Computed values

With hybrid DFT (HSE06), we obtain for Ti4SnO10 (P42/mnm) a calculated E_g^dir of 3.46 eV. With HSE06+D3, we obtain for Sr3Sc2O5I2 (I4/mmm) a calculated E_g^dir of 5.31 eV, a crystallographic density D_x of 5.08 g cm⁻³ and an E_hull (compound itself excluded from the hull) of 9 meV per atom. Calculations on TcSO6F (P21/c, monoclinic) with hybrid DFT (HSE06) yield a calculated E_g^dir of 4.43 eV and a calculated band-gap energy (incl. SOC) of 4.36 eV. Calculations on BaAg2TiO4 (I222) with hybrid DFT (HSE06) yield a calculated E_g^dir of 3.29 eV and a calculated band-gap energy (incl. SOC) of 2.02 eV. Calculations on PtC10N2H8Cl4 (P-1, triclinic) with hybrid DFT (HSE06) yield a calculated E_g^dir of 3.67 eV, a calculated band-gap energy (incl. SOC) of 3.43 eV and a calculated minimum direct band gap with spin-orbit coupling of 3.43 eV. With r2SCAN+U, we obtain for CuCd2(PO4)2 (P21/c, monoclinic) a calculated E_g^dir of 2.52 eV. Calculations on RbGdTe2O8 (C2/c, monoclinic) with hybrid DFT (HSE06) yield a calculated E_g^dir of 3.89 eV and a calculated band-gap energy (incl. SOC) of 3.89 eV. Calculations on (CH3NH3)2NaRuBr6 (C2/m, monoclinic) with hybrid DFT (HSE06) yield a calculated E_g^dir of 2.02 eV. With hybrid DFT (HSE06), we obtain for KSn(SO4)F (P-1, triclinic) a calculated E_g^dir of 5.03 eV, a calculated band-gap energy (incl. SOC) of 4.90 eV and a calculated minimum direct band gap with spin-orbit coupling of 5.00 eV. Calculations on CuPd2F6 (C2/c, monoclinic) with hybrid DFT (HSE06) yield a calculated E_g^dir of 2.92 eV. With hybrid DFT (HSE06), we obtain for KNaMn2Cl6 (C2/c) a calculated E_g^dir of 5.56 eV. With hybrid DFT (HSE06), we obtain for Be2Si2SbAs3 (C2, monoclinic) a calculated E_g^dir of 1.40 eV and a calculated band-gap energy (incl. SOC) of 1.29 eV.